Task: estimate the r2SCAN with independent particles and HSE06's gap result for monoclinic aluminum orthoniobate in No. 12 (gap: HSE06, wavelength: 589, thickness: 500).
Answer: spread of the onset of absorption between polarisations 0.18 eV, absorption coefficient at 589 nm 0.00 per μm, limiting solar efficiency of a film 500 nm thick 0.0 %, electronic permittivity by independent particles 3.88 and Abbe number 34.5

Q: What does r2SCAN+U with independent particles and r2SCAN+U's gap give for inverse trirutile Cr2WO6 in P42/mnm?
A: The spread of the onset of absorption between polarisations is 0.11 eV, the electronic permittivity by independent particles is 6.54, the absorption coefficient at 589 nm is 0.44 per μm and the limiting solar efficiency of a film 30 nm thick is 5.6 %.